First-principles data

With r2SCAN, we obtain for LaZnSi (I4̄m2) a mean Bader charge on lanthanum atoms of 1.45 e, a mean Bader charge on zinc atoms of -0.50 e and a mean Bader charge on silicon atoms of -0.95 e.

With r2SCAN+rVV10, we obtain for C₆H₆CeNO₈S (P1̄) a mean Bader charge on nitrogen atoms of -0.71 e, a mean Bader charge on hydrogen atoms of 0.31 e, a mean Bader charge on cerium atoms of 2.32 e, a mean Bader charge on carbon atoms of 0.44 e, a mean Bader charge on oxygen atoms of -1.27 e and a mean Bader charge on sulfur atoms of 4.08 e.

Calculations on Ti₄CP₂N (P3̄m1) with r2SCAN yield a mean Bader charge on titanium atoms of 1.63 e, a mean Bader charge on carbon atoms of -1.97 e, a mean Bader charge on phosphorus atoms of -1.36 e and a mean Bader charge on nitrogen atoms of -1.86 e.

With r2SCAN, we obtain for B2 YbZn a mean Bader charge on ytterbium atoms of 1.19 e and a mean Bader charge on zinc atoms of -1.19 e.

With r2SCAN, we obtain for Rb₅TcO₄F₂ (Amm2) a mean Bader charge on rubidium atoms of 0.86 e, a mean Bader charge on technetium atoms of 2.08 e, a mean Bader charge on oxygen atoms of -1.16 e and a mean Bader charge on fluorine atoms of -0.88 e.

Calculations on MoNiPt₆ (C2/m) with r2SCAN yield a mean Bader charge on molybdenum atoms of 1.32 e, a mean Bader charge on nickel atoms of 0.51 e and a mean Bader charge on platinum atoms of -0.31 e.

Calculations on C₂H₆MnO₆S (Fddd) with r2SCAN+U+rVV10 yield a mean Bader charge on manganese atoms of 1.64 e, a mean Bader charge on hydrogen atoms of 0.24 e, a mean Bader charge on carbon atoms of 0.50 e, a mean Bader charge on oxygen atoms of -1.36 e and a mean Bader charge on sulfur atoms of 4.09 e.

With r2SCAN+U, we obtain for TlPuV₂O₈ (C2/m) a mean Bader charge on thallium atoms of 0.89 e, a mean Bader charge on plutonium atoms of 2.75 e, a mean Bader charge on vanadium atoms of 2.28 e and a mean Bader charge on oxygen atoms of -1.02 e.

Calculations on CrB₆H₁₆ (P1̄) with r2SCAN+rVV10 yield a mean Bader charge on chromium atoms of 1.30 e, a mean Bader charge on boron atoms of 1.38 e and a mean Bader charge on hydrogen atoms of -0.60 e.

With r2SCAN+rVV10, we obtain for In2Nb3S6 (R32) a mean Bader charge on indium atoms of 0.67 e, a mean Bader charge on niobium atoms of 1.59 e and a mean Bader charge on sulfur atoms of -1.02 e.

With r2SCAN, we obtain for Ti2V5Mo2 (C2/m) a mean Bader charge on titanium atoms of 0.89 e, a mean Bader charge on vanadium atoms of 0.00 e and a mean Bader charge on molybdenum atoms of -0.90 e.

With r2SCAN, we obtain for CuAu-ordered Ga₀.₅Al₀.₅N a mean Bader charge on gallium atoms of 1.63 e, a mean Bader charge on aluminum atoms of 2.48 e and a mean Bader charge on nitrogen atoms of -2.05 e.

Calculations on ScPd₆Au₅ (Immm) with r2SCAN yield a mean Bader charge on scandium atoms of 1.70 e, a mean Bader charge on palladium atoms of -0.10 e and a mean Bader charge on gold atoms of -0.22 e.

With r2SCAN, we obtain for SrSiP2 (I-42d) a mean Bader charge on strontium atoms of 1.47 e, a mean Bader charge on silicon atoms of 2.05 e and a mean Bader charge on phosphorus atoms of -1.76 e.

Calculations on Hf₄NbAl₃ (P4/mmm) with r2SCAN yield a mean Bader charge on hafnium atoms of 0.78 e, a mean Bader charge on niobium atoms of -0.71 e and a mean Bader charge on aluminum atoms of -0.80 e.

With r2SCAN+U, we obtain for KNp(AsO₄)₂ (C2/m) a mean Bader charge on potassium atoms of 0.91 e, a mean Bader charge on neptunium atoms of 2.86 e, a mean Bader charge on arsenic atoms of 2.81 e and a mean Bader charge on oxygen atoms of -1.17 e.

With r2SCAN, we obtain for Sc₅GeS₄ (I4/m) a mean Bader charge on scandium atoms of 1.64 e, a mean Bader charge on germanium atoms of -1.92 e and a mean Bader charge on sulfur atoms of -1.57 e.

Calculations on FeCu₄ZnAl₂ (P4/mmm) with r2SCAN yield a mean Bader charge on iron atoms of 0.26 e, a mean Bader charge on copper atoms of -0.85 e, a mean Bader charge on zinc atoms of 0.09 e and a mean Bader charge on aluminum atoms of 1.53 e.

With r2SCAN, we obtain for Ag₃PtRh₃O₈ (C2/m) a mean Bader charge on silver atoms of 0.57 e, a mean Bader charge on platinum atoms of 1.57 e, a mean Bader charge on rhodium atoms of 1.37 e and a mean Bader charge on oxygen atoms of -0.92 e.

With r2SCAN, we obtain for Li2InAlF6 (Imm2) a mean Bader charge on lithium atoms of 0.91 e, a mean Bader charge on indium atoms of 0.94 e, a mean Bader charge on aluminum atoms of 2.64 e and a mean Bader charge on fluorine atoms of -0.90 e.

With r2SCAN+U, we obtain for BaLaCoO4 (P212121) a mean Bader charge on barium atoms of 1.56 e, a mean Bader charge on lanthanum atoms of 2.14 e, a mean Bader charge on cobalt atoms of 1.55 e and a mean Bader charge on oxygen atoms of -1.31 e.

With r2SCAN, we obtain for Cu₂AgZn₈ (C2/m) a mean Bader charge on copper atoms of -0.17 e, a mean Bader charge on silver atoms of -0.39 e and a mean Bader charge on zinc atoms of 0.09 e.

Calculations on Nd₄Si₃S₁₂ (R3c) with r2SCAN yield a mean Bader charge on neodymium atoms of 2.01 e, a mean Bader charge on silicon atoms of 2.71 e and a mean Bader charge on sulfur atoms of -1.35 e.

With r2SCAN, we obtain for LaMgAl (Imma) a mean Bader charge on lanthanum atoms of 0.97 e and a mean Bader charge on aluminum atoms of -1.87 e.